{"compound": "Ca2PdAu6", "space_group": "P-3m1", "method": "r²SCAN", "interband ε2 (0.5 eV)": 94, "interband ε2 (0.75 eV)": 68, "interband ε2 (1 eV)": 33, "interband ε2 (1.25 eV)": 22, "interband ε2 (1.5 eV)": 24, "interband ε2 (2 eV)": 16}
{"compound": "Ca-Mg-Ru compound Ca2MgRu2", "space_group": "Immm, no. 71", "method": "GGA-PBEsol", "density [g/cm³]": 4.775, "mean distance to the nearest neighbour [Å]": 2.706, "lattice constant a [Å]": 4.664, "lattice constant b [Å]": 4.945, "lattice constant c [Å]": 9.245, "mean distance from the Ru site to its 3 nearest neighbours [Å]": 2.535}
{"compound": "indium tungsten oxide (In2WO6)", "space_group": "P2_12_12_1, no. 19", "method": "r²SCAN", "elastic constant (C44) [GPa]": 71.2, "elastic constant (C55) [GPa]": 54.1, "elastic constant (C66) [GPa]": 58.2}
{"compound": "Na2Rh2GeO6", "space_group": "C2/m, no. 12", "method": "r2SCAN with spin–orbit coupling", "valence spin splitting [meV]": 0.00, "valence spin splitting coefficient α [eV Å]": 0.00, "conduction spin splitting [meV]": 0.00, "conduction spin splitting coefficient α [eV Å]": 0.00}
{"compound": "W2MoS4Te2", "space_group": "P3m1, no. 156", "method": "PBEsol+DMFT", "largest lasting moment of a d shell in the paramagnet [μB]": 0.055, "largest instantaneous moment of a d shell [μB]": 1.763, "mass enhancement of the quasiparticles": 1.010}
{"compound": "Ti-Mn-Ga compound Ti3Mn2Ga3", "space_group": "P-62m, no. 189", "method": "r²SCAN", "Curie temperature [K]": 1490, "mean field temperature [K]": 1870, "Curie Weiss temperature [K]": 1870, "magnon bandwidth [meV]": 902}
{"compound": "Ru-Cu-Al compound RuCuAl", "space_group": "Cmcm, no. 63", "method": "MACE-MPA-0 (machine-learned potential)", "remark": "without LO-TO splitting", "highest zone-center phonon frequency [cm-1]": 350}
{"compound": "scandium tantalum boride (ScTa2B6)", "space_group": "P6/mmm, no. 191", "method": "r²SCAN", "unscreened plasma energy of free electrons [eV]": 6.51, "least unscreened plasma energy over polarisations [eV]": 6.42, "lowest plasmon [eV]": 22.81, "plasmonic quality −ε1/ε2 at 633 nm": 0.07, "sunlight absorbed by an opaque piece [%]": 38, "daylight through a 10 nm film [%]": 27}